When InY2Ag (P4/mmm) is calculated with DFT-r2SCAN, the density is 6.589 g/cm³, the mean distance to the nearest neighbour is 3.175 Å, the lattice constant a is 3.635 Å, the lattice constant c is 7.638 Å and the mean distance from the In site to its 14 nearest neighbours is 3.447 Å.

When Cd4SnSe5 (I-4) is calculated with DFT (LDA), the computed smallest direct gap is 1.455 eV.

We ran PET-OMat-S (machine-learned potential) on CsRbLi4BiSb (Pmm2) (at 2 GPa) and found that its lowest optical phonon at the zone centre (negative if imaginary) is 40.02 cm⁻¹.

When AuVTe4 (P21/c) is calculated with r2SCAN+rVV10, the field gradient Vzz (V) is -1.30 ×10²¹ V/m², the field gradient's asymmetry (V) is 0.40, the quadrupole coupling size (V) is 1.64 MHz and the highest NQR line (V) is 0.345 MHz.

When CaBeAsH (P3m1) is calculated with SevenNet-0 (machine-learned potential) (remark: without LO-TO splitting), the highest zone-center phonon frequency is 1249 cm⁻¹.

We ran DFT-HSE06 on Ag2HgSiSe3Te (Cm) (+1.5% biaxial strain in the (010) plane) and found that its volume is 27.8 Å³ per atom.

When Y2UC3 (C2/m) is calculated with DFT-HSE06, the computed band gap is 0.46 eV.

When ferrotantalite (FeTa2O6) is calculated with r2SCAN+U, the formation energy is -2.86 eV per atom.